DFT results

We ran r²SCAN on hexagonal Al2 Au4 Mg1 (P63/mmc) and found that its reflectivity (450 nm) is 77 %, its reflectivity (550 nm) is 78 %, its reflectivity (633 nm) is 76 % and its reflectivity (650 nm) is 76 %.